Computed values

## tetragonal ADA (NH6AsO4)
an optimally tuned hybrid (PBE-based, with a spin-orbit correction) results
calculated band gap indirectness (E_dir − Eg) from the optimally tuned hybrid: 0.12 eV

## AsTeS2 (P1), electrons
r2SCAN + SOC results
remark: The undoped crystal's own electrons and holes change the coefficient by 10 μV/K or more up to 10¹⁸ per cm³ at 900 K, and the second set's often at heavier doping and lower temperature too. Those values hang on the gap, and on giving electrons and holes the same relaxation time. r2SCAN usually makes a gap too narrow. HSE06 gives these bands a gap of 1.45 eV
largest ratio of power factor to scattering time at 300 K: 8.6 ×10¹⁰ W/(m K² s)
largest ratio of power factor to scattering time at 600 K: 20 ×10¹⁰ W/(m K² s)
largest ratio of power factor to scattering time at 900 K: 30 ×10¹⁰ W/(m K² s)

## monoclinic Ba5IrAu2 (C2/c)
r2SCAN results
Ba 5p electron count per atom (filled states): 6.0
occupied Ba 5p band center relative to the Fermi level: -14.09 eV
Ir 5d electron count per atom (filled states): 8.9
occupied Ir 5d band center relative to the Fermi level: -1.72 eV
Au 5d electron count per atom (filled states): 9.9
occupied Au 5d band center relative to the Fermi level: -4.52 eV

## rhombohedral BaCo2(PO4)2 (R-3)
r2SCAN+U results
u_rms,∥c(O, 298 K): 0.097 angstrom
square root of the mean-square displacement (MSD) of O along an axis normal to c at 298 K: 0.083 angstrom

## tetragonal Zr4WMn5 (P4/mmm), lattice fixed to that of Ti4WMn5
optPBE-vdW results
net magnetic moment μ: 0.06 μB/atom

## trigonal ZnSiN2 (P3m1)
LAK results
calculated minimum direct energy gap: 1.472 eV

## rhombohedral Mg3Pd4Bi (R-3m)
r2SCAN results
plasma frequency: 4.90 eV
vF,rms: 7.32 ×10⁵ m/s
ρλ: 16.0 ×10⁻¹⁶ Ω m²
lowest plasma frequency ωp: 4.29 eV
largest principal value of ωp: 5.18 eV
resistivity × MFP along the best axis: 14.5 ×10⁻¹⁶ Ω m²

## orthorhombic ScNbCo2Bi2 (Pmn21)
r2SCAN results
Bi 6s electron count per atom (filled states): 1.6
centre of gravity of the occupied Bi 6s states with respect to the top of the valence band: -11.55 eV
Bi 6p electron count per atom (filled states): 3.7
centre of gravity of the occupied Bi 6p states with respect to the top of the valence band: -3.43 eV

## melt-quenched amorphous Ge24Te14Se62
r2SCAN with HSE06's shift results
remark: a learned potential made the glass
n (λ = 1550 nm): 2.639

## Nb2GeSiSb2 (P-4m2)
r2SCAN results
shortest Ge–Si distance: 2.61 angstrom
shortest Nb–Ge distance: 2.72 angstrom
shortest Nb–Sb distance: 2.86 angstrom

## rhombohedral BaNiO3 (R-3m)
r2SCAN+U results
compression modulus: 106 GPa

## tetragonal ZrTi2Ni2 (P4/mbm)
r2SCAN results
modulus of the titanium nuclear quadrupole coupling e²Qq/h: 11.1 MHz
highest ν_NQR(Ti): 2.16 MHz
electric field gradient Vzz at Ni: -3.12 ×10²¹ V/m²
EFG asymmetry parameter η at the Ni site: 0.76
modulus of the nickel nuclear quadrupole coupling e²Qq/h: 12.2 MHz
highest ν_NQR(Ni): 6.67 MHz